Calculated properties

CaLa3Pt8 (R3m) / DFT (r2SCAN) / formation energy relative to the convex hull: 2 meV/atom / cohesive energy: 6.08 eV atom⁻¹ / density of states at the Fermi level: 0.52 per eV per atom / band-structure Sommerfeld coefficient γ_band: 14.6 mJ/(mol K²) / D_calc: 14.22 g/cm3 / SOC-corrected formation energy: -1.112 eV atom⁻¹
V3Ru2Fe2 (R-3m), (0001) surface, 5.9 Å film / PBEsol+DMFT / Sommerfeld coefficient: 75.95 mJ/(mol K²)
TmCoGa3 (Pnma) / PBEsol+DMFT at 600 K with a fixed double counting (remark: 4f levels left out) / minimum of the magnetic-ion character at the VBM and at the CBM (DMFT, 0 if gapless or if the gap is set by a wide band): 0.00 % / electronic heat capacity coefficient by DMFT: 5.95 mJ/(mol K²)
ScAg2In4 (P4/mmm) / DFT (r2SCAN) / formation energy relative to the convex hull: 21 meV/atom / cohesive energy: 3.00 eV atom⁻¹ / density of states at the Fermi level: 0.34 per eV per atom / band-structure Sommerfeld coefficient γ_band: 5.67 mJ/(mol K²) / D_calc: 7.74 g/cm3
LaMgRh (Pnma) / DFT (r2SCAN) / formation energy relative to the convex hull: 0.0 meV/atom / cohesive energy: 4.31 eV atom⁻¹ / density of states at the Fermi level: 0.51 per eV per atom / band-structure Sommerfeld coefficient γ_band: 3.63 mJ/(mol K²) / D_calc: 6.53 g/cm3
Al2Ru (P4/mmm) / PBEsol+DMFT / Sommerfeld coefficient: 2.694 mJ/(mol K²)
amorphous Co0.74Ge0.13Sc0.13 / DFT (r2SCAN) (remark: a learned potential made the glass) / vibrational entropy at 300 K: 3.76 k_B per atom / zero-point vibrational energy: 34.3 meV/atom
Ba4Y2Cu5FeO14 (Cmmm) / r²SCAN+U / formation energy relative to the convex hull: 31 meV/atom / density of states at the Fermi level: 0.17 per eV per atom / band-structure Sommerfeld coefficient γ_band: 10.4 mJ/(mol K²) / D_calc: 6.32 g/cm3